Calculated properties

Task: estimate the PBEsol result for Fe3PdPtNi2 (P-1).
Answer: mean bond length at the Pd site for 12-fold coordination 2.593 angstrom